Q: What does r²SCAN give for TaSc2MgN4 (P2/m, no. 10)?
A: The principal component of the electric field gradient at the magnesium site is 0.13 ×10²¹ V/m², the η_Q(Mg) is 0.40, the magnitude of the Mg quadrupole coupling constant is 0.622 MHz, the highest pure quadrupole resonance frequency of magnesium is 0.181 MHz, the principal component of the electric field gradient at the tantalum site is -15.3 ×10²¹ V/m² and the η_Q(Ta) is 0.21.

Q: What does r2SCAN+SOC give for a neutral V_Rh center (site 2 of 5) in Rh5W (Amm2, no. 38) (36-atom cell, W-rich) (remark: doubtful: it includes the strain energy of another functional's geometry)?
A: The formation enthalpy is 1.8 eV.

Q: What does r2SCAN+U give for Na3VSi4O11·H2O (P-1, no. 2)?
A: The depth of the other spin channel's band edge below the valence band maximum is 2.24 eV and the energy separation between the spin-up and spin-down conduction band minima is 1.23 eV.

Q: What does r²SCAN give for TbVB4 (Cmmm)?
A: The mass density is 6.96 g/cm3, the ΔE vs. competing phases is -11 meV atom⁻¹ and the D(E_F) is 0.18 per eV per atom.

Task: estimate the HSE06 result for AlLiAs2O7 (C2, no. 5).
Answer: theoretical energy gap 5.6 eV

Task: estimate the r2SCAN+D4 result for Zr3As2Se4 (Immm, no. 71).
Answer: shear elastic modulus 56 GPa and Young's modulus 140 GPa

Q: What does r2SCAN+rVV10 give for amorphous In34Zn34Ga32 oxide (remark: a learned potential made the glass)?
A: The ρ is 5.940 g/cm3, the Young's modulus is 100.154 GPa, the cation coordination number (mean) is 4.812, the average bond length is 2.028 angstrom and the formation energy per atom is -1.781 eV per atom.

Task: estimate the r²SCAN result for CuPbAs2O7 (P21/c, no. 14).
Answer: total magnetic moment per atom 0.0 Bohr magnetons per atom

Task: estimate the r²SCAN result for Zn2Au2Y3Si4 (Immm, no. 71) (remark: metallic, and in good metals electrons carry most of the heat).
Answer: bulk/shear modulus ratio 1.80, longitudinal wave speed c_L 5.05 km/s, transverse speed of sound 2.85 km/s, average elastic wave velocity v_m 3.17 km/s, characteristic Debye temperature Θ 353 K and lower limit of lattice thermal conductivity 0.84 W/(m·K)

Q: What does r²SCAN give for the Cu2Ta (11-22) surface (P6/mmm, no. 191)?
A: The workfunction is 4.4 eV.

Task: estimate the r2SCAN+U result for Cu2Sr3O4F2 (I4/mmm, no. 139).
Answer: formation enthalpy -2.6 eV per atom

Task: estimate the r²SCAN result for Al6Ga2Fe3 (P-1, no. 2).
Answer: shear elastic modulus 81 GPa and Young's modulus 195 GPa